Calculations on MgPtCuGa (space group #216) with r2SCAN meta-GGA yield a density of states within about 0.2 eV of the Fermi level of 0.284 states/eV per atom and a mean Fermi velocity of 11.21 10⁵ m/s. Calculations on Hf2GeN (space group #194) with WC yield a density of states within about 0.2 eV of the Fermi level of 0.347 states/eV per atom. Calculations on Ti2Co2Ag (space group #127) (at the lattice parameters of Hf2Co2Ag) with DFT (PBEsol) yield a density of states within about 0.2 eV of the Fermi level of 1.011 states/eV per atom, a shear modulus (Hill average) of 33.61 GPa, a Young's modulus (Hill average) of 87.91 GPa, an elastic constant C11 of 118.5 GPa, an elastic constant C12 of 73.62 GPa and an elastic constant C13 of 57.13 GPa. With r2SCAN meta-GGA, we obtain for PtNO2F6 (space group #65) a density of states within about 0.2 eV of the Fermi level of 0.540 states/eV per atom, a spin polarisation near the Fermi level of -93.75 % and a largest spin moment on one atom of 0.424 μB. Calculations on delta-Pd2Al3 (space group #164) with r2SCAN meta-GGA yield a density of states within about 0.2 eV of the Fermi level of 0.213 states/eV per atom. Calculations on ZrNbSb (space group #139) with r2SCAN meta-GGA yield a density of states within about 0.2 eV of the Fermi level of 0.537 states/eV per atom. With r2SCAN meta-GGA, we obtain for η-AuSn4 (space group Ccce) (-1% biaxial strain in the (001) plane) a density of states within about 0.2 eV of the Fermi level of 0.399 states/eV per atom, an energy relative to the unstrained cell of 1.856 meV/atom and a mean in-plane stress, positive in tension of -1.155 GPa. With HISS+SOC, we obtain for TiVMo6 (space group #123) a density of states within about 0.2 eV of the Fermi level of 0.451 states/eV per atom. With r2SCAN meta-GGA, we obtain for Pt2Pb3 (space group #164) (at the lattice parameters of Pt2In3) a density of states within about 0.2 eV of the Fermi level of 0.391 states/eV per atom. Calculations on Mg4CuPdGe2 (space group P-6m2) (+1% uniaxial strain along [1-100]) with WC yield a density of states within about 0.2 eV of the Fermi level of 0.343 states/eV per atom. Calculations on Ca3PdGa3Ge2 (space group #189) ((0001) biaxial strain, ε = +3%) with LAK yield a density of states within about 0.2 eV of the Fermi level of 0.269 states/eV per atom. Calculations on TaRhCoZn (space group #216) ((110) biaxial strain, ε = +1.2%) with TM yield a density of states within about 0.2 eV of the Fermi level of 0.406 states/eV per atom, a mean Fermi velocity of 2.940 10⁵ m/s, a spin polarisation near the Fermi level of 91.43 % and a largest spin moment on one atom of 0.966 μB. Calculations on Cr6NiPt (space group #200) with DFT (PBEsol) yield a density of states within about 0.2 eV of the Fermi level of 1.496 states/eV per atom. Calculations on the (100) surface of Nb2Se (space group C2/m) (20.8 Å film) with r2SCAN meta-GGA yield a density of states within about 0.2 eV of the Fermi level of 0.530 states/eV per atom. With r2SCAN meta-GGA, we obtain for YPt3P(100) surface (space group #107) (7.9-Å-thick slab) a density of states within about 0.2 eV of the Fermi level of 0.521 states/eV per atom. Calculations on IrO2 (space group #136) (+2% strain applied along the [110] axis) with DFT (PBEsol) yield a density of states within about 0.2 eV of the Fermi level of 0.487 states/eV per atom, a Drude plasma energy (mean over directions) of 3.839 eV, a resistivity times mean free path, ρλ (mean over directions) of 12.23 10⁻¹⁶ Ω m², an energy relative to the unstrained cell of 5.840 meV/atom and a uniaxial stress, positive in tension of 8.668 GPa. With AM05, we obtain for InLuZn (space group #189) (at the lattice parameters of MgLuZn) a density of states within about 0.2 eV of the Fermi level of 0.556 states/eV per atom. Calculations on Sr5Ba (space group #123) (at the lattice parameters of Sr5Ca) with PBEsol+D3(BJ) yield a density of states within about 0.2 eV of the Fermi level of 1.039 states/eV per atom. With MS1, we obtain for ScZrTiAl(100) surface (space group #129) (10.4-Å-thick slab) a density of states within about 0.2 eV of the Fermi level of 1.204 states/eV per atom. Calculations on UV2 (space group #227) with r2SCAN meta-GGA yield a density of states within about 0.2 eV of the Fermi level of 1.816 states/eV per atom, a shear modulus (Hill average) of 52.91 GPa, a Young's modulus (Hill average) of 142.4 GPa, a Poisson's ratio (Hill average) of 0.345, a longitudinal speed of sound in a polycrystal of 4.360 km/s and a transverse speed of sound in a polycrystal of 2.120 km/s. With BEEF-vdW, we obtain for Pd3Al (space group #221) (at the lattice parameters of Pd3Sn) a density of states within about 0.2 eV of the Fermi level of 0.875 states/eV per atom, a mean Fermi velocity of 3.170 10⁵ m/s, a shear modulus (Hill average) of 30.69 GPa, a Young's modulus (Hill average) of 81.93 GPa, an elastic constant C11 of 104.6 GPa and an elastic constant C12 of 71.76 GPa. With DFT-LDA, we obtain for the (110) surface of BaPdCuGa2 (space group P4/nmm) (6.5 Å film) a density of states within about 0.2 eV of the Fermi level of 0.442 states/eV per atom. With DFT (PBEsol), we obtain for Co2C (space group #58) (+1.6% strain along the [001] axis, no transverse cell relaxation) a density of states within about 0.2 eV of the Fermi level of 0.956 states/eV per atom, an energy relative to the unstrained cell of 2.855 meV/atom and a uniaxial stress, positive in tension of 7.029 GPa. Calculations on Ni3ZnAl2(110) surface (space group #123) (6.1-Å-thick slab) with r2SCAN meta-GGA yield a density of states within about 0.2 eV of the Fermi level of 0.415 states/eV per atom. Calculations on Co2PdSn4 (space group R-3m) (+0.75% biaxial strain in the (0001) plane) with HSE03 yield a density of states within about 0.2 eV of the Fermi level of 0.443 states/eV per atom, an energy relative to the unstrained cell of 1.305 meV/atom and a mean in-plane stress, positive in tension of 1.412 GPa. With HISS, we obtain for a slab cut parallel to the (001) plane of BaIrAs2 (film thickness ~11 Å, plane indexed on the ordered lattice, Co replacing the outermost Ir atoms) a density of states within about 0.2 eV of the Fermi level of 0.273 states/eV per atom. With DFT-LDA, we obtain for FeCo2Ni2(11-20) surface (space group #160) (7.4-Å-thick slab) a density of states within about 0.2 eV of the Fermi level of 1.351 states/eV per atom, a spin polarisation near the Fermi level of -71.22 % and a largest spin moment on one atom of 3.072 μB. Calculations on Pb2Fe2OS2F2 (space group I4/mmm) (-3% biaxial strain in the (001) plane, other dimensions held) with DFT (PBEsol) yield a density of states within about 0.2 eV of the Fermi level of 0.584 states/eV per atom, a spin polarisation near the Fermi level of -14.57 %, a largest spin moment on one atom of 2.465 μB, an energy relative to the unstrained cell of 18.61 meV/atom and a mean in-plane stress, positive in tension of -5.920 GPa. With HSE06 hybrid DFT, we obtain for Hf4SnC2Se (space group #187) a density of states within about 0.2 eV of the Fermi level of 0.278 states/eV per atom. With HSE06 hybrid DFT, we obtain for V2AlC (space group #166) a density of states within about 0.2 eV of the Fermi level of 0.650 states/eV per atom and a mean Fermi velocity of 3.209 10⁵ m/s. With r2SCAN meta-GGA, we obtain for V2TiSiC4 (space group #156) (+2.25% strain along the [0001] axis, no transverse cell relaxation) a density of states within about 0.2 eV of the Fermi level of 0.495 states/eV per atom, an energy relative to the unstrained cell of 6.082 meV/atom and a uniaxial stress, positive in tension of 7.299 GPa. Calculations on C15 TiCr2 ((001) biaxial strain, ε = +1.5%) with DFT (PBEsol) yield a density of states within about 0.2 eV of the Fermi level of 0.549 states/eV per atom, an energy relative to the unstrained cell of 5.229 meV/atom and a mean in-plane stress, positive in tension of 4.232 GPa.